Computed values

compound; theory; remark; hole barrier from the lower sheet into the upper [eV]
MoSTe/WSi₂N₄ heterobilayer; r2SCAN+rVV10 with HSE06 band edges; this method failed a lab check: barrier for holes; -0.992